First-principles data

Crystal	Symmetry	Theory	Remark	Result
VN	I41md	r2SCAN + SOC	The undoped crystal's own electrons and holes change the coefficient by 10 μV/K or more up to 10¹⁹ per cm³ at 300 K, up to 10²⁰ at 600 K and up to 10²⁰ at 900 K, and the second set's often at heavier doping and lower temperature too. Those values hang on the gap, and on giving electrons and holes the same relaxation time. r2SCAN usually makes a gap too narrow. HSE06 gives these bands a gap of 0.34 eV	electrical conductivity per relaxation time σ/τ of the undoped material at 300 K 0.89 ×10¹⁸ per Ω m s; electrical conductivity per relaxation time σ/τ of the undoped material at 600 K 5.2 ×10¹⁸ per Ω m s; electrical conductivity per relaxation time σ/τ of the undoped material at 900 K 12 ×10¹⁸ per Ω m s
trigonal MgCd₂O₃	P3̄m1, #164	r2SCAN + SOC	The undoped crystal's own electrons and holes change the coefficient by 10 μV/K or more up to 10¹⁸ per cm³ at 900 K, and the second set's often at heavier doping and lower temperature too. Those values hang on the gap, and on giving electrons and holes the same relaxation time. r2SCAN usually makes a gap too narrow. HSE06 gives these bands a gap of 2.08 eV	ratio of a-axis electrical conductivity to relaxation time at 900 K without doping 0.0096 ×10¹⁸ per Ω m s; c-axis electrical conductivity per relaxation time σ/τ of the undoped material at 900 K 0.011 ×10¹⁸ per Ω m s
rhombohedral ZnGaAsS	R3m, #160	HSE06 + SOC	-	ratio of a-axis electrical conductivity to relaxation time at 900 K without doping 4.1e-05 ×10¹⁸ per Ω m s; c-axis electrical conductivity per relaxation time σ/τ of the undoped material at 900 K 3.1e-05 ×10¹⁸ per Ω m s
3R-molybdenum sulfide selenide	-	r2SCAN + SOC	The undoped crystal's own electrons and holes change the coefficient by 10 μV/K or more up to 10¹⁸ per cm³ at 900 K, and the second set's often at heavier doping and lower temperature too. Those values hang on the gap, and on giving electrons and holes the same relaxation time. r2SCAN usually makes a gap too narrow. HSE06 gives these bands a gap of 1.34 eV	ratio of a-axis electrical conductivity to relaxation time at 600 K without doping 0.0010 ×10¹⁸ per Ω m s; ratio of a-axis electrical conductivity to relaxation time at 900 K without doping 0.041 ×10¹⁸ per Ω m s; c-axis electrical conductivity per relaxation time σ/τ of the undoped material at 600 K 0.00082 ×10¹⁸ per Ω m s; c-axis electrical conductivity per relaxation time σ/τ of the undoped material at 900 K 0.032 ×10¹⁸ per Ω m s
tetragonal RbZn₄P₃	P4/mmm, #123	HSE06 + SOC	-	electrical conductivity per relaxation time σ/τ of the undoped material at 600 K 0.0010 ×10¹⁸ per Ω m s; electrical conductivity per relaxation time σ/τ of the undoped material at 900 K 0.037 ×10¹⁸ per Ω m s
rhombohedral Y₃O₃S	R3̄, #148	HSE06 + SOC	-	ratio of a-axis electrical conductivity to relaxation time at 900 K without doping 0.0039 ×10¹⁸ per Ω m s; c-axis electrical conductivity per relaxation time σ/τ of the undoped material at 900 K 0.0018 ×10¹⁸ per Ω m s
hexagonal BaPdO₃	P6₃mc, #186	r2SCAN + SOC	-	electrical conductivity per relaxation time σ/τ of the undoped material at 900 K 0.00013 ×10¹⁸ per Ω m s
orthorhombic RuAsP	Pmn2₁, #31	r2SCAN + SOC	The undoped crystal's own electrons and holes change the coefficient by 10 μV/K or more up to 10¹⁸ per cm³ at 600 K and up to 10¹⁹ at 900 K, and the second set's often at heavier doping and lower temperature too. Those values hang on the gap, and on giving electrons and holes the same relaxation time. r2SCAN usually makes a gap too narrow. HSE06 gives these bands a gap of 0.98 eV	c-axis electrical conductivity per relaxation time σ/τ of the undoped material at 300 K 2.6e-05 ×10¹⁸ per Ω m s; c-axis electrical conductivity per relaxation time σ/τ of the undoped material at 600 K 0.026 ×10¹⁸ per Ω m s; c-axis electrical conductivity per relaxation time σ/τ of the undoped material at 900 K 0.37 ×10¹⁸ per Ω m s
SrZn2As2	P-3m1	r2SCAN + SOC	The undoped crystal's own electrons and holes change the coefficient by 10 μV/K or more up to 10¹⁹ per cm³ at 900 K, and the second set's often at heavier doping and lower temperature too. Those values hang on the gap, and on giving electrons and holes the same relaxation time. r2SCAN usually makes a gap too narrow. HSE06 gives these bands a gap of 1.05 eV	electrical conductivity per relaxation time σ/τ of the undoped material at 300 K 8.9e-06 ×10¹⁸ per Ω m s; electrical conductivity per relaxation time σ/τ of the undoped material at 600 K 0.012 ×10¹⁸ per Ω m s; electrical conductivity per relaxation time σ/τ of the undoped material at 900 K 0.16 ×10¹⁸ per Ω m s
tetragonal ordered In₀.₅Al₀.₅Sb	P4̄m2, #115	HSE06 + SOC	-	ratio of a-axis electrical conductivity to relaxation time at 600 K without doping 0.00014 ×10¹⁸ per Ω m s; ratio of a-axis electrical conductivity to relaxation time at 900 K without doping 0.0089 ×10¹⁸ per Ω m s; c-axis electrical conductivity per relaxation time σ/τ of the undoped material at 600 K 0.00012 ×10¹⁸ per Ω m s; c-axis electrical conductivity per relaxation time σ/τ of the undoped material at 900 K 0.0077 ×10¹⁸ per Ω m s
hexagonal ordered WSe₀.₅S₁.₅	P6̄m2, #187	HSE06 + SOC	-	ratio of a-axis electrical conductivity to relaxation time at 600 K without doping 0.00018 ×10¹⁸ per Ω m s; ratio of a-axis electrical conductivity to relaxation time at 900 K without doping 0.011 ×10¹⁸ per Ω m s
orthorhombic BaAu₂SiS₄	I222, #23	HSE06 + SOC	-	electrical conductivity per relaxation time σ/τ of the undoped material at 900 K 0.00014 ×10¹⁸ per Ω m s
AgNbS3	Cmcm	r2SCAN + SOC	The undoped crystal's own electrons and holes change the coefficient by 10 μV/K or more up to 10¹⁹ per cm³ at 300 K, up to 10²⁰ at 600 K and up to 10²⁰ at 900 K, and the second set's often at heavier doping and lower temperature too. Those values hang on the overlap, and on giving electrons and holes the same relaxation time. r2SCAN can close a real gap. HSE06 gives these bands a gap of 0.29 eV	c-axis electrical conductivity per relaxation time σ/τ of the undoped material at 300 K 6.3 ×10¹⁸ per Ω m s; c-axis electrical conductivity per relaxation time σ/τ of the undoped material at 600 K 9.8 ×10¹⁸ per Ω m s; c-axis electrical conductivity per relaxation time σ/τ of the undoped material at 900 K 14 ×10¹⁸ per Ω m s
monoclinic Y₅ScN₆	C2/m, #12	r2SCAN + SOC	The undoped crystal's own electrons and holes change the coefficient by 10 μV/K or more up to 10¹⁸ per cm³ at 600 K and up to 10¹⁹ at 900 K, and the second set's often at heavier doping and lower temperature too. Those values, of which some even have their sign reversed, hang on the gap, and on giving electrons and holes the same relaxation time. r2SCAN usually makes a gap too narrow. HSE06 gives these bands a gap of 1.05 eV	smallest principal value of intrinsic σ/τ at 300 K 0.00011 ×10¹⁸ per Ω m s; smallest principal value of intrinsic σ/τ at 600 K 0.055 ×10¹⁸ per Ω m s; smallest principal value of intrinsic σ/τ at 900 K 0.57 ×10¹⁸ per Ω m s
monoclinic AuScSnTe₃	P2₁/m, #11	r2SCAN + SOC	The undoped crystal's own electrons and holes change the coefficient by 10 μV/K or more up to 10¹⁹ per cm³ at 600 K and up to 10²⁰ at 900 K, and the second set's often at heavier doping and lower temperature too. Those values hang on the gap, and on giving electrons and holes the same relaxation time. r2SCAN usually makes a gap too narrow. HSE06 gives these bands a gap of 0.54 eV	smallest principal value of intrinsic σ/τ at 300 K 0.0057 ×10¹⁸ per Ω m s; smallest principal value of intrinsic σ/τ at 600 K 0.30 ×10¹⁸ per Ω m s; smallest principal value of intrinsic σ/τ at 900 K 1.5 ×10¹⁸ per Ω m s
cubic Ag₃Sn₂Ge₃P₆	I4̄3m, #217	HSE06 + SOC	-	electrical conductivity per relaxation time σ/τ of the undoped material at 300 K 0.00078 ×10¹⁸ per Ω m s; electrical conductivity per relaxation time σ/τ of the undoped material at 600 K 0.18 ×10¹⁸ per Ω m s; electrical conductivity per relaxation time σ/τ of the undoped material at 900 K 1.2 ×10¹⁸ per Ω m s
BaCuSeF	P4/nmm	r2SCAN + SOC	-	electrical conductivity per relaxation time σ/τ of the undoped material at 900 K 0.00023 ×10¹⁸ per Ω m s
orthorhombic ScCuSi	Pnma, #62	r2SCAN + SOC	The undoped crystal's own electrons and holes change the coefficient by 10 μV/K or more up to 10²¹ per cm³ at 300 K, up to 10²¹ at 600 K and up to 10²¹ at 900 K, and the second set's often at heavier doping and lower temperature too. Those values hang on the overlap, and on giving electrons and holes the same relaxation time. r2SCAN can close a real gap. HSE06 gives these bands no gap	c-axis electrical conductivity per relaxation time σ/τ of the undoped material at 300 K 110 ×10¹⁸ per Ω m s; c-axis electrical conductivity per relaxation time σ/τ of the undoped material at 600 K 120 ×10¹⁸ per Ω m s; c-axis electrical conductivity per relaxation time σ/τ of the undoped material at 900 K 130 ×10¹⁸ per Ω m s
rhombohedral La₂GeI₂	R3̄m, #166	HSE06 + SOC	-	ratio of a-axis electrical conductivity to relaxation time at 300 K without doping 5.8e-05 ×10¹⁸ per Ω m s; ratio of a-axis electrical conductivity to relaxation time at 600 K without doping 0.066 ×10¹⁸ per Ω m s; ratio of a-axis electrical conductivity to relaxation time at 900 K without doping 0.89 ×10¹⁸ per Ω m s; c-axis electrical conductivity per relaxation time σ/τ of the undoped material at 300 K 1.7e-06 ×10¹⁸ per Ω m s
Sn5Se7	C2/m	r2SCAN + SOC	The undoped crystal's own electrons and holes change the coefficient by 10 μV/K or more up to 10²⁰ per cm³ at 300 K, up to 10²¹ at 600 K and up to 10²¹ at 900 K, and the second set's often at heavier doping and lower temperature too. Those values, of which some even have their sign reversed, hang on the overlap, and on giving electrons and holes the same relaxation time. r2SCAN can close a real gap. HSE06 gives these bands no gap	σ/τ (undoped, best-conducting axis, 300 K) 93 ×10¹⁸ per Ω m s; σ/τ (undoped, best-conducting axis, 600 K) 110 ×10¹⁸ per Ω m s; σ/τ (undoped, best-conducting axis, 900 K) 120 ×10¹⁸ per Ω m s
LiNbO3-type PbZnO₃	-	HSE06 + SOC	-	ratio of a-axis electrical conductivity to relaxation time at 900 K without doping 0.011 ×10¹⁸ per Ω m s; c-axis electrical conductivity per relaxation time σ/τ of the undoped material at 900 K 0.011 ×10¹⁸ per Ω m s
orthorhombic CaBi₂O₄	Imma, #74	HSE06 + SOC	-	ratio of a-axis electrical conductivity to relaxation time at 900 K without doping 5.9e-05 ×10¹⁸ per Ω m s; undoped conductivity σ along lattice vector b divided by scattering time τ at 900 K 6.3e-05 ×10¹⁸ per Ω m s; c-axis electrical conductivity per relaxation time σ/τ of the undoped material at 900 K 3.8e-05 ×10¹⁸ per Ω m s
hexagonal Li₂Sb	P6̄2c, #190	HSE06 + SOC	-	electrical conductivity per relaxation time σ/τ of the undoped material at 300 K 270 ×10¹⁸ per Ω m s; electrical conductivity per relaxation time σ/τ of the undoped material at 600 K 250 ×10¹⁸ per Ω m s; electrical conductivity per relaxation time σ/τ of the undoped material at 900 K 240 ×10¹⁸ per Ω m s
triclinic AsTeS₂	P1, #1	HSE06 + SOC	-	electrical conductivity per relaxation time σ/τ of the undoped material at 900 K 0.0017 ×10¹⁸ per Ω m s
monoclinic Li₂SnS₃	C2/c, #15	r2SCAN + SOC	-	electrical conductivity per relaxation time σ/τ of the undoped material at 900 K 0.00019 ×10¹⁸ per Ω m s
monoclinic RhSnS	P2₁/c, #14	r2SCAN + SOC	The undoped crystal's own electrons and holes change the coefficient by 10 μV/K or more up to 10¹⁸ per cm³ at 300 K, up to 10¹⁹ at 600 K and up to 10²⁰ at 900 K, and the second set's often at heavier doping and lower temperature too. Those values hang on the gap, and on giving electrons and holes the same relaxation time. r2SCAN usually makes a gap too narrow. HSE06 gives these bands a gap of 0.53 eV	σ/τ (undoped, best-conducting axis, 300 K) 0.036 ×10¹⁸ per Ω m s; σ/τ (undoped, best-conducting axis, 600 K) 1.2 ×10¹⁸ per Ω m s; σ/τ (undoped, best-conducting axis, 900 K) 4.9 ×10¹⁸ per Ω m s; σ2/τ (undoped, 300 K) 0.033 ×10¹⁸ per Ω m s; σ2/τ (undoped, 600 K) 1.1 ×10¹⁸ per Ω m s; σ2/τ (undoped, 900 K) 4.1 ×10¹⁸ per Ω m s
Zn2SnTe4	P-42m	HSE06 + SOC	-	ratio of a-axis electrical conductivity to relaxation time at 300 K without doping 0.015 ×10¹⁸ per Ω m s; ratio of a-axis electrical conductivity to relaxation time at 600 K without doping 0.35 ×10¹⁸ per Ω m s; ratio of a-axis electrical conductivity to relaxation time at 900 K without doping 1.4 ×10¹⁸ per Ω m s; c-axis electrical conductivity per relaxation time σ/τ of the undoped material at 300 K 0.026 ×10¹⁸ per Ω m s; c-axis electrical conductivity per relaxation time σ/τ of the undoped material at 600 K 0.40 ×10¹⁸ per Ω m s; c-axis electrical conductivity per relaxation time σ/τ of the undoped material at 900 K 1.4 ×10¹⁸ per Ω m s
orthorhombic SrPdP₂O₇	Imma, #74	r2SCAN + SOC	The undoped crystal's own electrons and holes change the coefficient by 10 μV/K or more up to 10¹⁹ per cm³ at 900 K, and the second set's often at heavier doping and lower temperature too. Those values hang on the gap, and on giving electrons and holes the same relaxation time. r2SCAN usually makes a gap too narrow. HSE06 gives these bands a gap of 2.55 eV	ratio of a-axis electrical conductivity to relaxation time at 600 K without doping 0.0098 ×10¹⁸ per Ω m s; ratio of a-axis electrical conductivity to relaxation time at 900 K without doping 0.27 ×10¹⁸ per Ω m s; undoped conductivity σ along lattice vector b divided by scattering time τ at 600 K 5e-05 ×10¹⁸ per Ω m s; undoped conductivity σ along lattice vector b divided by scattering time τ at 900 K 0.0012 ×10¹⁸ per Ω m s; c-axis electrical conductivity per relaxation time σ/τ of the undoped material at 600 K 0.00039 ×10¹⁸ per Ω m s; c-axis electrical conductivity per relaxation time σ/τ of the undoped material at 900 K 0.0069 ×10¹⁸ per Ω m s
AuAsTeO6	P-31c	r2SCAN + SOC	The undoped crystal's own electrons and holes change the coefficient by 10 μV/K or more up to 10²¹ per cm³ at 300 K, up to 10²¹ at 600 K and up to 10²¹ at 900 K, and the second set's often at heavier doping and lower temperature too. Those values, of which some even have their sign reversed, hang on the overlap, and on giving electrons and holes the same relaxation time. r2SCAN can close a real gap	electrical conductivity per relaxation time σ/τ of the undoped material at 300 K 26 ×10¹⁸ per Ω m s; electrical conductivity per relaxation time σ/τ of the undoped material at 600 K 31 ×10¹⁸ per Ω m s; electrical conductivity per relaxation time σ/τ of the undoped material at 900 K 36 ×10¹⁸ per Ω m s
monoclinic Ba₂SrAl₂As₄	C2/m, #12	HSE06 + SOC	-	σ/τ (undoped, best-conducting axis, 600 K) 0.0070 ×10¹⁸ per Ω m s; σ/τ (undoped, best-conducting axis, 900 K) 0.16 ×10¹⁸ per Ω m s; σ2/τ (undoped, 600 K) 0.0032 ×10¹⁸ per Ω m s; σ2/τ (undoped, 900 K) 0.063 ×10¹⁸ per Ω m s; smallest principal value of intrinsic σ/τ at 600 K 0.0013 ×10¹⁸ per Ω m s; smallest principal value of intrinsic σ/τ at 900 K 0.024 ×10¹⁸ per Ω m s
orthorhombic Ca₅As₄	Cmce, #64	r2SCAN + SOC	The undoped crystal's own electrons and holes change the coefficient by 10 μV/K or more up to 10¹⁹ per cm³ at 600 K and up to 10²⁰ at 900 K, and the second set's often at heavier doping and lower temperature too. Those values, of which some even have their sign reversed, hang on the gap, and on giving electrons and holes the same relaxation time. r2SCAN usually makes a gap too narrow. HSE06 gives these bands a gap of 0.80 eV	electrical conductivity per relaxation time σ/τ of the undoped material at 300 K 0.00055 ×10¹⁸ per Ω m s; electrical conductivity per relaxation time σ/τ of the undoped material at 600 K 0.14 ×10¹⁸ per Ω m s; electrical conductivity per relaxation time σ/τ of the undoped material at 900 K 1.0 ×10¹⁸ per Ω m s
Ag2In2GeSe6	Cc	HSE06 + SOC	-	electrical conductivity per relaxation time σ/τ of the undoped material at 900 K 0.0016 ×10¹⁸ per Ω m s